Computed values

With SevenNet-l3i5 (machine-learned potential), we obtain for orthorhombic RuCu$_{4}$Ni (#38) a unit-cell volume (Z = 2) of 146.6 Å³ and a volume per atom of 12.21 Å³. With GGA-PBEsol, we obtain for hexagonal CsLiSe (#187) a cell volume V (3 atoms) of 89.51 Å³ and a volume per atom of 29.84 Å³. With r²SCAN, we obtain for KClO4 (I41/a) a unit-cell volume (24 atoms) of 357.8 Å³. With r²SCAN, we obtain for ZrGe3 (Cmcm) a unit-cell volume (Z = 4) of 293.5 Å³ and a volume per atom of 18.34 Å³. Calculations on HfMoO4 (P-4m2) with r2SCAN+U yield a volume of the conventional unit cell (78 atoms) of 822.1 Å³. With GGA-PBEsol, we obtain for monoclinic Sc$_{3}$Al$_{2}$N$_{5}$ (#12) a unit cell volume (20 atoms) of 202.4 Å³ and a volume per atom of 10.12 Å³. With r2SCAN+rVV10, we obtain for SrPd2Bi3 (C2/m) a unit cell volume of 627.1 Å³ and a number of atoms in the cell of 24. Calculations on Bi-IV with GGA-PBE yield a unit cell volume of 521.9 Å³, a number of atoms in the cell of 16 and a volume per atom of 32.62 Å³. Calculations on Pt4Cu3Sn (I4/mmm) with r²SCAN yield a volume of the unit cell (16 atoms) of 230.6 Å³ and a volume per atom of 14.41 Å³. Calculations on rhombohedral Zn$_{2}$SnSiO$_{6}$ (#146) with GGA-PBEsol yield a cell volume V (hexagonal axes, 30 atoms) of 305.6 Å³. Calculations on rhombohedral Mo$_{2}$W$_{5}$ (#166) with EAM (force field) yield a unit cell volume (hexagonal axes) of 333.7 Å³, a number of formula units Z of 3 and a volume per atom of 15.89 Å³. With N12, we obtain for monoclinic CuAgCdSiS$_{2}$Te$_{2}$ (#5) a unit-cell volume of 391.5 Å³, a number of atoms in the cell of 16 and a volume per atom of 24.47 Å³.